First-principles data

La2Pd15Ag2 (space group R-3m) | DFT (r2SCAN) | imaginary dielectric function ε2 (interband only) at 3 eV: 13 | imaginary dielectric function ε2 (interband only) at 5 eV: 5.7
Hf₂Rh₂Ag (space group P4/mbm, no. 127) | DFT (r2SCAN) | Hf 5d electron count per atom (filled states): 2.9 | Hf 5d-band center vs. EF (occupied states): -2.81 eV | Rh 4d electron count per atom (filled states): 8.3 | Rh 4d-band center vs. EF (occupied states): -3.02 eV | Ag 4d electron count per atom (filled states): 9.8 | Ag 4d-band center vs. EF (occupied states): -4.97 eV
(101̄0)-oriented PuGa₂ surface (space group P6/mmm, no. 191), Ga-terminated, with Pu beneath | DFT (r2SCAN) | work function: 4.39 eV
FeRu₆Sb (space group P4/mmm, no. 123) | DFT (PBEsol) | mass per unit volume: 11.87 g/cm3 | avg. NN distance rNN: 2.607 Å | unit cell dimension a: 3.800 Å | c lattice constant: 7.592 Å | mean bond length between the Ru site and its 12 nearest neighbours: 2.688 Å
Co₄Ir₃ (space group Immm, no. 71) | DFT (r2SCAN) | magnetic moment: 0.00 Bohr magnetons per atom
Pd₅AuGa₆ (space group Cmmm, no. 65) | DFT (r2SCAN) | volume per atom: 14.9 Å^3/atom
LaAu₂Al₂ (space group P4/nmm, no. 129) | DFT (r2SCAN) | rigidity modulus: 42.1 GPa | Young's modulus E: 111 GPa | ν: 0.32 | mass per unit volume: 9.37 g/cm3 | hydrostatic bulk modulus: 103 GPa | universal anisotropic index: 0.36
Cs₂PuBr₂Cl₄ (space group I4/mmm, no. 139) | r2SCAN+U | absolute value of the spin moment μS at the Pu site (SOC included): 3.70 Bohr magnetons
Sr2Au5Zn2 (space group P4/mmm) | DFT (r2SCAN) | real part ε1 of the complex permittivity for 633 nm light: -9.3 | dielectric loss factor ε″ at 633 nm wavelength: 14
ordered In₀.₆Ga₀.₄P₀.₆As₀.₄ (space group Imm2, no. 44), (001)-plane biaxial strain: -1% | hybrid DFT (HSE06) | calculated minimum direct band gap: 1.179 eV | strain energy: 1.663 meV/atom | mean in-plane stress (negative in compression): -1.098 GPa
Ge3SeTe2 (space group P3m1) | DFT (LDA) (remark: doubtful) | harmonic mean of the directional hole effective masses: 0.063 m0
WMoSe2S2 (space group P-6m2), interstitial H, in the growth that favours it most | r2SCAN+rVV10 with HSE06 band edges | formation energy with the Fermi level at midgap: 1.47 eV
Cs3KNp2Se6 (space group C2/m) | r2SCAN+rVV10 | ⟨V_Bader⟩(Cs): 38.9 Å^3 | ⟨V_Bader⟩(K): 21.3 Å^3 | ⟨V_Bader⟩(Np): 21.1 Å^3 | ⟨V_Bader⟩(Se): 39.0 Å^3
Ta₂O₅ (space group Cm, no. 8), substitutional Ti impurity at the Ta site, 2a (0.48, 0, 0.45) | DD-RSH-CAM | (−/2−) double acceptor level above the valence band: 4.53 eV
RbRu(NH₃)₆(ClO₄)₂Cl₂ (space group R3̄, no. 148) | hybrid DFT (HSE06) | calculated E_gap: 2.78 eV
Fe3Ir (space group Fm-3m), (111) surface, ending in half a plane of Fe over Fe and Ir | DFT (r2SCAN) | work function: 3.99 eV
Sc₄TiAs₅ (space group I4/m, no. 87) | DFT (r2SCAN) | resistivity–mean free path product along the worst axis: 27.5 ×10⁻¹⁶ Ω m²
WAlO₄ (space group C2/m, no. 12), substitutional Mo impurity at the Al site, 1/8 substitution | DFT (r2SCAN) (remark: doubtful: the cells may differ in a second way, such as a distortion that only some of them made, so their differences needn't come from the stated change) | unit cell dimension a: 9.201 Å | b lattice parameter: 5.739 Å | c lattice constant: 4.598 Å | doped-site bond distance d_avg, averaged over the 6 nearest neighbours: 2.051 Å | change in average atomic volume: 2.121 %
C₁₈H₁₈N₂ (space group P1̄, no. 2) | r2SCAN+rVV10 | elastic modulus c24: 2.9 GPa | elastic modulus c25: 0.7 GPa | elastic modulus c26: 1.9 GPa | elastic modulus c34: 1.6 GPa | elastic modulus c35: -4.3 GPa | elastic modulus c36: -4.6 GPa
KNaLaNbO₅ (space group P4/nmm, no. 129), substitutional Zr impurity at the La site, optimal growth conditions for forming the defect | r2SCAN with HSE06 band edges (remark: further charges may be stable) | formation energy at the VBM for charge state 0: 2.12 eV | formation energy at the VBM for charge state -1: 6.84 eV
PbBiPuO₆ (space group P3̄1c, no. 163) | r2SCAN+U | energy above the ground-state hull: 178 meV/atom | mass per unit volume: 8.49 g/cm3
CaAu₂SiTe₄ (space group I222, no. 23) | r2SCAN+rVV10 | exfoliation energy without layer relaxation: 25.4 meV/Å^2 | bulk layer spacing d: 4.52 Å | shortest interlayer contact: 3.44 Å
LiSiBO₄ (space group I4̄, no. 82), electrons in the conduction band | HSE06+SOC | thermoelectric power at room temperature and a carrier density of 1e+18 cm⁻³: -421 μV K⁻¹ | thermoelectric power at room temperature and a carrier density of 1e+19 cm⁻³: -228 μV K⁻¹ | thermoelectric power at room temperature and a carrier density of 1e+20 cm⁻³: -77 μV K⁻¹
BiGaO₂S (space group P4mm, no. 99), electrons in the conduction band | r2SCAN+SOC | thermoelectric power at 600 K and a carrier density of 1e+18 cm⁻³: -445 μV K⁻¹ | thermoelectric power at 600 K and a carrier density of 1e+19 cm⁻³: -252 μV K⁻¹ | thermoelectric power at 600 K and a carrier density of 1e+20 cm⁻³: -94 μV K⁻¹